[r2SCAN+D3(BJ)] C6Cl2N2S4 (P2_1/c): unit cell volume = 466.0 Å³, number of atoms in the cell = 28, volume per atom = 16.64 Å³
[DFT-HSE06] VHf3C4 (Pm-3m): unit cell volume = 92.92 Å³, number of formula units Z = 1
[DFT-r2SCAN] hexagonal trilithium antimonide (P6_3/mmc): unit cell volume (8 atoms) = 157.9 Å³
[rev-vdW-DF2] Cd2Ge2SSeTe2 (Pm): unit cell volume = 201.6 Å³, number of atoms in the cell = 8
[PET-OMAD-S (machine-learned potential)] In2O (Pn-3m): unit cell volume (Z = 2) = 128.6 Å³
[r2SCAN+rVV10] Ga3CuBa2 (P-6m2): unit cell volume (Z = 1) = 164.0 Å³, volume per atom = 27.33 Å³
[vdW-DF-cx] Au2P2TeSe3 (P1): unit cell volume (8 atoms) = 188.8 Å³
[optB86b-vdW] zirconium monotelluride (F-43m): unit cell volume = 271.2 Å³, number of atoms in the cell = 8
[DFT-PBEsol] cubic Laves phase Rh2Ho: unit cell volume (Z = 8) = 407.3 Å³
[DFT-PBEsol] PrCsS2 (R-3m): unit cell volume (hexagonal axes) = 359.7 Å³, number of formula units Z = 3, volume per atom = 29.97 Å³
[DFT-r2SCAN] Sc2Ti6N7 (P4332): unit cell volume (60 atoms) = 636.6 Å³
[DFT-r2SCAN] Fe2YSiC (Cmcm): unit cell volume = 271.4 Å³, number of atoms in the cell = 20
[DFT-r2SCAN] BaGe3 (P6_3/mmc): unit cell volume = 208.5 Å³, number of atoms in the cell = 8
[DFT-r2SCAN] Na4Y3BiS8 (R-3m): unit cell volume (hexagonal axes, Z = 3) = 1104 Å³
[DFT-HSE06] PbSn2Te3 (P6_322): unit cell volume = 403.4 Å³, number of formula units Z = 2
[r2SCAN+rVV10] Al5La10Br4 (I4/mcm): unit cell volume = 2243 Å³, number of formula units Z = 4